Calculated properties

With r2SCAN+D3(BJ), we obtain for vanadium disulfide (VS₂) (R-3m, no. 166) (biaxially strained by +0.8% in the (0001) plane) a wavenumber of the lowest-lying optical phonon at the Brillouin zone centre (negative if imaginary) of 177.6 1/cm.

Calculations on Eu2MgSi2O7 (P-421m) with PBEsol+U yield an optical permittivity ε_opt of 3.11, an ionic dielectric constant ε_ion of 6.02, a refr. index of 1.76, an optical birefringence of 0.022, a below-bandgap Fresnel reflectance of 0.076 and an α_el of 16.3 Å³ per formula unit.